According to PET-OMat-S (machine-learned potential), ZrAuZn (P63/mmc) has a unit cell volume (Z = 2) of 107.2 Å³.